Computed values

crystal; symmetry; method; remark; result; experiment
MoNi₉Zn₂; P4/mmm; DFT (r2SCAN); -; "density 9.35 g/cm³; energy above competing phases 5 meV/atom; cohesive energy 4.31 eV/atom; states at Fermi level 0.50 per eV per atom"; -
CeCu₂P₂; I4/mmm; DFT-PBEsol; -; "density 7.073 g/cm³; mean distance to the nearest neighbour 2.478 Å; lattice constant a 3.769 Å; lattice constant c 10.88 Å; mean distance from the Cu site to its 4 nearest neighbours 2.356 Å"; -
Nb₄KrF₂₂; P1; r²SCAN+rVV10; -; "density 3.69 g/cm³; energy above competing phases 13 meV/atom; cohesive energy 4.72 eV/atom"; -
AgAlSi2As4; I-4; DFT (r2SCAN); -; "density 4.57 g/cm³; energy above competing phases 53 meV/atom; cohesive energy 3.59 eV/atom"; -
MgAgSb; I-4c2; DFT (r2SCAN); -; "density 6.27 g/cm³; energy above competing phases 23 meV/atom; cohesive energy 2.64 eV/atom"; -
LaMg₄Ga₂; P4₂/mnm; DFT (r2SCAN); elastically unstable; density 3.91 g/cm³; -
FeCoNi₂; P4₂/mmc; DFT (r2SCAN); -; "density 8.89 g/cm³; energy above competing phases 25 meV/atom; cohesive energy 4.76 eV/atom; states at Fermi level 0.55 per eV per atom"; -
WC-type TaC; -; DFT (r2SCAN); -; "density 13.87 g/cm³; cohesive energy 8.05 eV/atom; states at Fermi level 0.406 per eV per atom"; "TaC (NaCl type, Fm-3m): cohesive energy = 8.46 eV per atom; TaC (fcc, Fm-3m): density = 14.5 g/cm³"
YRhPdZn; F4̄3m; DFT (r2SCAN); elastically unstable; density 8.89 g/cm³; -
S; Cc; r²SCAN+rVV10; elastically unstable; density 1.78 g/cm³; S (α (orthorhombic), Fddd): density = 2.086 g/cm³ (298 K)
FeRh₆Al₃; P2₁/m; DFT (r2SCAN); -; "density 9.30 g/cm³; energy above competing phases 83 meV/atom; cohesive energy 5.48 eV/atom; states at Fermi level 0.49 per eV per atom"; -
CeB2C2; P4/mbm; DFT (r2SCAN); -; density 5.56 g/cm³; -
zircon-type HfSiO₄; -; DFT (r2SCAN); -; "density 6.95 g/cm³; energy above competing phases -40 meV/atom; cohesive energy 7.18 eV/atom"; density = 6.95 g/cm³ (zircon type (hafnon), synthetic)
amorphous 45.6SnO₂–43.3ZnO–11.1Ga₂O₃ (mol%); -; r²SCAN+rVV10; a learned potential made the glass; "density 6.049 g/cm³; Young's modulus 115.725 GPa; mean coordination of the cations 5.015; mean bond length 2.008 Å; formation energy -1.752 eV/atom"; -
Sr16AuHf7O32; P2/m; PBE0; -; density 6.58 g/cm³; -
Ge₂SeS; R3m; rev-vdW-DF2; -; "density 4.88 g/cm³; energy above competing phases 22 meV/atom"; -
La₂IrCuSn₄; Amm2; DFT (r2SCAN); -; density 8.44 g/cm³; -
Ac₃Pt₈Au; R3m; DFT (r2SCAN); -; "density 16.64 g/cm³; energy above competing phases 6 meV/atom; cohesive energy 5.92 eV/atom; states at Fermi level 0.56 per eV per atom"; -
a-Si₀.₇₃Al₀.₂₇O₀.₈₇₅N₀.₆₆; -; r²SCAN+rVV10; a learned potential made the glass; density 2.87 g/cm³; -
BiTeF; R3̄m; hybrid DFT (HSE06); -; "density 7.464 g/cm³; mean distance to the nearest neighbour 2.782 Å; lattice constant a 4.287 Å; lattice constant c 29.83 Å; mean distance from the Bi site to its 6 nearest neighbours 2.782 Å"; -
CuSnSbSe₃; P2₁/m; r²SCAN+rVV10; -; density 6.12 g/cm³; -
amorphous Al76Si24 oxynitride with 23% N; -; r²SCAN+rVV10; a learned potential made the glass; "density 3.003 g/cm³; Young's modulus 156.653 GPa; mean coordination of the cations 4.317; mean bond length 1.797 Å; formation energy -2.655 eV/atom"; -
Ba₂Sb₂O₇; Imma; DFT (r2SCAN); -; "density 6.42 g/cm³; energy above competing phases 19 meV/atom; cohesive energy 4.88 eV/atom"; -
Zr4SiC3; P63/mmc; DFT (r2SCAN); -; "density 6.06 g/cm³; energy above competing phases 54 meV/atom; cohesive energy 7.22 eV/atom; states at Fermi level 0.24 per eV per atom"; -